Computed values

According to HSE06, interstitial Sn in Ga4SnO7 in Pmn21 (remark: further charges may be stable) has a (4+/2+) charge transition level above the VBM of 0.99 eV, a (4+/2+) charge transition level below the CBM of 2.91 eV, a (2+/0) charge transition level above the VBM of 2.85 eV and a (2+/0) charge transition level below the CBM of 1.05 eV. At the r²SCAN level, FeNi2Ga3 in P4/mmm shows an average volume per atom of 12.3 A^3/atom. According to r²SCAN, La2AsH3 in C2/m has a CBM effective mass of 0.45 mₑ. According to r²SCAN, Y2Sc2CBi2 in I4/mmm has an imaginary dielectric function ε2 (interband only) at 0.5 eV of 30, an imaginary dielectric function ε2 (interband only) at 0.75 eV of 22, an imaginary dielectric function ε2 (interband only) at 1 eV of 17, an imaginary dielectric function ε2 (interband only) at 1.25 eV of 13, an imaginary dielectric function ε2 (interband only) at 1.5 eV of 10 and an imaginary dielectric function ε2 (interband only) at 2 eV of 8.4. At the r²SCAN+rVV10 level, Zr2Br3Cl3 in Pm shows an average volume per atom of 28.7 A^3/atom. According to r²SCAN+rVV10, K3Ag2 in C2/c has a transport spin polarisation Pt (negative for minority spin) of 0.00 %, a root-mean-square band velocity at EF of 4.84 10⁵ m/s, a ħω_p (minimum over directions) of 2.13 eV, a resistivity–mean free path product of 42.9 10⁻¹⁶ Ω m², a minimum ρλ over the transport axes of 34.4 10⁻¹⁶ Ω m² and a ρλ along the worst axis of 52.0 10⁻¹⁶ Ω m². According to r²SCAN, ordered K2Cd0.5Zn0.5Ge in C2/m has an enthalpy of formation of -0.21 eV/atom. According to r²SCAN+rVV10, amorphous Si52Li23B16La9 oxide (remark: a learned potential made the glass; this method failed its lab check; its conductivities tend to be low) has a κAF at 100 K of 0.378 W m-1 K-1, a κAF at 150 K of 0.526 W m-1 K-1, a κAF at 200 K of 0.631 W m-1 K-1, a κAF at 250 K of 0.707 W m-1 K-1, a κAF at 400 K of 0.841 W m-1 K-1 and a κAF at 500 K of 0.890 W m-1 K-1. According to r²SCAN, Ba3Mg2Cu2P4 in P-3m1 has a first-neighbor distance r(Cu–P) of 2.47 Å, a first-neighbor distance r(Mg–P) of 2.59 Å and a first-neighbor distance r(Ba–P) of 3.27 Å. At the r²SCAN level, Ti3Rh5 in Pbam (absolute temperature 300 K) shows a median mean free path of heat carriers of 13 nm, a median vg of heat-carrying phonons of 2.3 km s⁻¹ and a median phonon lifetime (heat-carrying modes) of 5.5 ps. At the HSE06 level, Ga-III (110) in I4/mmm (d_slab = 14.0 Å) shows a theoretical energy band gap of 0.00 eV. Experimentally, bulk Ga (Cmce) has a band gap of 0 eV (a metal, no gap). According to r²SCAN, amorphous Hf–Ta–O (20.8 at.% Hf, 10.7 at.% Ta and 68.5 at.% O) (remark: a learned potential made the glass) has a low-frequency dielectric constant of 18.660. According to r²SCAN, HfWAl6 in P4/mmm has a DOS at EF of 0.32 per eV per atom. According to HSE06 + spin-orbit coupling, electrons in KCd(NO2)3 in R3 (remark: The electrons are so heavy that they may hop rather than move in bands, which the calculation assumes) has a Seebeck coefficient at 900 K and a carrier concentration of 1e+18 cm⁻³ of -874 μV K⁻¹, a Seebeck coefficient at 900 K and a carrier concentration of 1e+19 cm⁻³ of -676 μV K⁻¹, a Seebeck coefficient at 900 K and a carrier concentration of 1e+20 cm⁻³ of -477 μV K⁻¹ and a Seebeck coefficient at 900 K and a carrier concentration of 1e+21 cm⁻³ of -277 μV K⁻¹. At the r²SCAN+D3(BJ) level, CdI2-type HfTe2 (pressurized to 0.5 GPa) shows a lowest zone-center optical phonon frequency (negative if imaginary) of 96.75 cm⁻¹. According to r²SCAN+rVV10, FeTaTe4 in Pmn21 has an average net Bader charge per Fe atom of 0.29 e, an average net Bader charge per Ta atom of 1.34 e and an average net Bader charge per Te atom of -0.41 e. According to r²SCAN+rVV10, KNa4SnSb3 in P21/c has an electric field gradient Vzz at K of 1.30 ×10²¹ V/m², an electric field gradient asymmetry η at the potassium nucleus of 0.23, an absolute value of the nuclear quadrupole coupling constant of potassium of 1.89 MHz, a highest pure quadrupole resonance frequency of potassium of 0.953 MHz, an electric field gradient Vzz at Sn of -5.43 ×10²¹ V/m² and an electric field gradient asymmetry η at the tin nucleus of 0.87. At the LDA level, La2ScO2 in I4/mmm (remark: doubtful: it relaxed to a cell whose proportions differ from the given one's by over 8%) shows an average volume per atom of 24.7 A^3/atom. According to PBEsol, TlAsH4 in C2 (remark: doubtful) has a hole effective mass (harmonic mean over directions) of 0.434 mₑ. According to rVV10, CaBr2Cl2 in P-1 (remark: doubtful: it includes the strain energy of another functional's geometry) has an enthalpy of formation of -1.60 eV/atom. At the r²SCAN+rVV10 level, R-3 BiI3(0001) on R-3m Bi2Se3(0001) shows a W_sep of 0.252 J m-2, a minimum interfacial distance of 3.84 Å and an interface dipole of -0.153 eV. According to r²SCAN, Nb2Mo3 in I4/mmm has a R(450 nm) of 61 %, a R(550 nm) of 59 %, a R(633 nm) of 61 % and a R(650 nm) of 62 %. At the LDA level, ordered In0.5Ga0.5P0.25As0.75 in P3m1 (pressurized to 4 GPa) shows a theoretical energy band gap of 0.00 eV. At the HSE06 level, a Sc-for-Mg substitution in magnesite (MgCO3) shows a (2-/3-) charge transition level above the VBM of 7.09 eV and a (2-/3-) charge transition level below the CBM of 0.07 eV.